1. Co9GdSi4 in I4/mcm, tetragonal: r2SCAN meta-GGA ρλ along the worst axis 30.7 ×10⁻¹⁶ Ω m², spin polarization P of the electric current 96 %
2. PdRh3La2Si4 in P-4m2, tetragonal: r2SCAN meta-GGA ρλ along the worst axis 31.2 ×10⁻¹⁶ Ω m²
3. Au2IrCoLa6 in P2_1/c, monoclinic: r2SCAN meta-GGA ρλ along the worst axis 32.3 ×10⁻¹⁶ Ω m²
4. SnIn2Lu in P4/mmm, tetragonal: r2SCAN meta-GGA ρλ along the worst axis 11.8 ×10⁻¹⁶ Ω m²
5. NiMgSi2 in P2_1/m, monoclinic: r2SCAN meta-GGA ρλ along the worst axis 38.4 ×10⁻¹⁶ Ω m²
6. ZnCu3La2 in Fmmm, orthorhombic: r2SCAN meta-GGA ρλ along the worst axis 16.8 ×10⁻¹⁶ Ω m²
7. Pd4Eu2LiSi3 in P-4m2, tetragonal: r2SCAN meta-GGA ρλ along the worst axis 27.0 ×10⁻¹⁶ Ω m²
8. La2Co3NiAs4 in P-4m2: r2SCAN meta-GGA ρλ along the worst axis 104 ×10⁻¹⁶ Ω m²
9. AlFe3Y2 in P6_3/mmc, hexagonal: r2SCAN meta-GGA ρλ along the worst axis 28.4 ×10⁻¹⁶ Ω m²
10. RhPtTe4 in P2/m, monoclinic: r²SCAN+rVV10 ρλ along the worst axis 34.6 ×10⁻¹⁶ Ω m²
11. Re2MnAc3N8 in P-3m1, trigonal: r2SCAN meta-GGA ρλ along the worst axis 72.3 ×10⁻¹⁶ Ω m², spin polarization P of the electric current -100 %
12. Ni8La3Ca in R3m, rhombohedral: r2SCAN meta-GGA ρλ along the worst axis 21.9 ×10⁻¹⁶ Ω m²